Simulation summary

FeCo2Pt5 (space group Pbam) | r²SCAN | electric field gradient (EFG) V_zz at iron nuclei: -1.64 ×10²¹ V/m² | electric field gradient (EFG) V_zz at cobalt nuclei: -3.65 ×10²¹ V/m² | cobalt electric field gradient (EFG) asymmetry parameter: 0.01 | Co quadrupolar coupling magnitude: 37.1 MHz | frequency of the uppermost Co NQR line: 7.94 MHz